Task: estimate the r2SCAN+rVV10 result for CsIF in I4/mmm.
Answer: change of the mean refractive index with pressure 27.14 10⁻³ per GPa, largest stress-optic coefficient 47.78 per TPa and largest acousto-optic figure of merit for longitudinal sound 24.4 10⁻¹⁵ s³/kg

Q: What does r2SCAN+rVV10 give for Tl2MgSiSe4 in Cm?
A: The change of the mean refractive index with pressure is 92.51 10⁻³ per GPa, the largest stress-optic coefficient is 87.44 per TPa, the largest acousto-optic figure of merit for longitudinal sound is 335.21 10⁻¹⁵ s³/kg and the largest Brillouin figure n⁷p²/ρv is 3731 10⁻⁹ m² s/kg.

Task: estimate the r2SCAN+rVV10 result for germanium diiodide in Pnma.
Answer: change of the mean refractive index with pressure 154.37 10⁻³ per GPa, largest stress-optic coefficient 87.7 per TPa, largest acousto-optic figure of merit for longitudinal sound 850.21 10⁻¹⁵ s³/kg and largest Brillouin figure n⁷p²/ρv 9960.6 10⁻⁹ m² s/kg

Task: estimate the r2SCAN+rVV10 result for NaInTe2 in Pna2_1.
Answer: change of the mean refractive index with pressure 24.38 10⁻³ per GPa, largest acousto-optic figure of merit for longitudinal sound 23.7 10⁻¹⁵ s³/kg and largest Brillouin figure n⁷p²/ρv 348.3 10⁻⁹ m² s/kg